Simulation summary

C22H32O4 (space group #2) by rVV10 -> conventional cell volume (58 atoms) 459.8 Å³
Ti6Ta3ZrHf2 (space group #65) by DFT (PBEsol) -> conventional cell volume 436.6 Å³, number of atoms in the cell 24